[r²SCAN+rVV10] Sr₃CaPo₄ (Cmmm): energy above hull = 7 meV/atom, cohesive energy = 3.95 eV/atom, density = 6.19 g/cm³, formation energy with spin-orbit coupling = -1.613 eV/atom